## IrSi64 [R-3m, no. 166], interstitial carbon atom (C_i)
DFT (r2SCAN) results
lattice volume expansion due to a single carbon interstitial: 9.6 Å3
ΔM_tot of the cell on adding one C atom: 0.99 Bohr magnetons